DFT results

## Bi₃SbS₃Te₃ in Pm, No. 6
SevenNet-0+D3(BJ) (machine-learned potential) results
unit cell volume: 289.6 Å³
number of formula units Z: 1

## Co₂Ta₂SiGe in Pm, No. 6
r2SCAN+rVV10 results
volume of the conventional unit cell: 84.10 Å³
number of formula units Z: 1

## InAg₂SbO₅ in P4mm, No. 99
PET-OMAD-S (machine-learned potential) results
unit cell volume: 130.3 Å³
number of formula units Z: 1

## TiSiO4 in Cmmm
PBE results
volume of the unit cell (12 atoms): 112.3 Å³